DFT results

- V6WSn (space group Pm-3): GAM unit cell volume (8 atoms) 117.6 Å³